HSE06 run on KHg₂InSe₄ (space group I222) finished: wavenumber of the lowest-lying optical phonon at the Brillouin zone centre (negative if imaginary) = 30.13 cm-1
HSE06 run on BaSrCaMoO₆ (space group F4̄3m) finished: wavenumber of the lowest-lying optical phonon at the Brillouin zone centre (negative if imaginary) = -152.1 cm-1
PBEsol run on CdSnSb2 (space group I-42d), +2.4% biaxial strain in the (100) plane (remark: doubtful: differences from other cells or methods may come from unequal k-meshes, smearings or other settings) finished: wavenumber of the lowest-lying optical phonon at the Brillouin zone centre (negative if imaginary) = 32.67 cm-1
PBEsol run on TiGeO₄ (space group Cmmm), P = 15 GPa finished: wavenumber of the lowest-lying optical phonon at the Brillouin zone centre (negative if imaginary) = 89.57 cm-1
PBEsol run on WZnSi₂ (space group I4̄m2) finished: wavenumber of the lowest-lying optical phonon at the Brillouin zone centre (negative if imaginary) = 123.6 cm-1
PBEsol run on Ti3N (space group R-3c) finished: wavenumber of the lowest-lying optical phonon at the Brillouin zone centre (negative if imaginary) = 154.7 cm-1, phonon-induced electrical resistivity parallel to the basal plane at room temperature = 91.26 μΩ·cm, c-axis ρ_e-ph at room temperature = 46.87 μΩ·cm, λ_e-ph = 0.485, 300 K electron mean free path = 2.204 nm
HSE06 run on MgCd₂Se₃ (space group Cmc2₁), under biaxial strain of +2% in the (001) plane finished: wavenumber of the lowest-lying optical phonon at the Brillouin zone centre (negative if imaginary) = 42.14 cm-1
PBEsol run on Co2NiIrAl4 (space group Pmm2) finished: wavenumber of the lowest-lying optical phonon at the Brillouin zone centre (negative if imaginary) = 93.04 cm-1
PBEsol run on FrLiZnTeSe (space group C222₁) finished: wavenumber of the lowest-lying optical phonon at the Brillouin zone centre (negative if imaginary) = 36.73 cm-1, average high-frequency dielectric constant = 6.027, directionally averaged long-wavelength refractive index = 2.455
optB86b-vdW run on LaCu5 (space group F-43m) finished: wavenumber of the lowest-lying optical phonon at the Brillouin zone centre (negative if imaginary) = 86.34 cm-1
HSE06 run on Ca₂AuZn₃ (space group R3̄m) finished: wavenumber of the lowest-lying optical phonon at the Brillouin zone centre (negative if imaginary) = 71.51 cm-1
r2SCAN run on Sc4O (space group Pm-3m) finished: wavenumber of the lowest-lying optical phonon at the Brillouin zone centre (negative if imaginary) = 213.9 cm-1